DFT results

Crystal, Space group, Method, Smallest direct gap from eigenvalue self-consistent GW0 [eV]
Ga4SnSb2Te, "I-42m, tetragonal", evGW0 from r2SCAN, 0.67